Calculated properties

Formula, Symmetry, Method, Result
W₂MoVS₈, "Pmm2, #25", GFN1-xTB (tight binding), unit-cell volume 198.4 Å³; number of atoms in the cell 12; volume per atom 16.54 Å³
B2 NiHf, -, MACE-MPA-0 (machine-learned potential), unit-cell volume (2 atoms) 32.43 Å³
IrPt₂Al₄, "C2/m, #12", DFT (r2SCAN), unit-cell volume (14 atoms) 212.1 Å³; volume per atom 15.15 Å³
FeNiB2, Amm2, MACE-MPA-0 (machine-learned potential), unit-cell volume 62.62 Å³; number of atoms in the cell 8
Mo₂P₃, "Amm2, #38", DFT-PBEsol, unit-cell volume (Z = 2) 152.3 Å³; volume per atom 15.23 Å³
Ca2Mg2AsSe2Cl, Imm2, DFT (LDA), unit-cell volume 362.5 Å³; number of atoms in the cell 16
La₄N₂Te₃, "C2/c, #15", hybrid DFT (HSE06), unit-cell volume 1041 Å³; number of formula units Z 4; volume per atom 28.91 Å³
NaGdSi2N4, Pca21, hybrid DFT (HSE06), unit-cell volume (Z = 8) 755.8 Å³; volume per atom 11.81 Å³
CaPt5As, R-3, DFT (r2SCAN), unit-cell volume (hexagonal axes) 729.5 Å³; number of formula units Z 6; volume per atom 17.37 Å³
SrRh₂Zn₂B, "P4/mmm, #123", DFT (r2SCAN), unit-cell volume (6 atoms) 99.30 Å³
Na3Mn2SbO6, C2/m, DFT (r2SCAN), unit-cell volume 278.6 Å³; number of atoms in the cell 24
LaBiFe₂O₆, "R-3, #148", r²SCAN+rVV10, unit-cell volume (hexagonal axes) 714.6 Å³; number of atoms in the cell 60; volume per atom 11.91 Å³